formula, space group, system, functional, result
ordered Ge0.5Si0.5O2, Cmmm, temperature: 300, Boltzmann equation in r2SCAN, "average lattice thermal conductivity at room temperature (r2SCAN) 52.4 W/m·K; minimum principal component of κph(300 K) from the BTE at the r²SCAN level 40.63 W/m·K; ratio of κL in the most conductive direction to that in the least conductive at room temperature (Boltzmann transport, r²SCAN) 1.66; mean fractional phonon linewidth at room temperature from r²SCAN Boltzmann transport calculations 0.70 %; relative coherence contribution to the lattice thermal conductivity at room temperature (BTE, r2SCAN) 1.00 %"
Lu2WO6, P212121, temperature: 300, Boltzmann equation in r2SCAN, "average lattice thermal conductivity at room temperature (r2SCAN) 3.09 W/m·K; minimum principal component of κph(300 K) from the BTE at the r²SCAN level 3.01 W/m·K; ratio of κL in the most conductive direction to that in the least conductive at room temperature (Boltzmann transport, r²SCAN) 1.04; mean relative phonon linewidth at room temperature (r2SCAN) 2.5 %; relative coherence contribution to the lattice thermal conductivity at room temperature (BTE, r2SCAN) 13.27 %"
loellingite iron diarsenide, -, temperature: 300, Boltzmann equation in r2SCAN, "average lattice thermal conductivity at room temperature (r2SCAN) 38.07 W/m·K; minimum principal component of κph(300 K) from the BTE at the r²SCAN level 35.11 W/m·K; ratio of κL in the most conductive direction to that in the least conductive at room temperature (Boltzmann transport, r²SCAN) 1.18; mean fractional phonon linewidth at room temperature from r²SCAN Boltzmann transport calculations 0.29 %; relative coherence contribution to the lattice thermal conductivity at room temperature (BTE, r2SCAN) 0.23 %"
tetragonal lead tellurite, -, temperature: 300, Boltzmann equation in r2SCAN, "average lattice thermal conductivity at room temperature (r2SCAN) 0.74 W/m·K; minimum principal component of κph(300 K) from the BTE at the r²SCAN level 0.69 W/m·K; ratio of κL in the most conductive direction to that in the least conductive at room temperature (Boltzmann transport, r²SCAN) 1.09; mean fractional phonon linewidth at room temperature from r²SCAN Boltzmann transport calculations 7.83 %; relative coherence contribution to the lattice thermal conductivity at room temperature (BTE, r2SCAN) 45.30 %"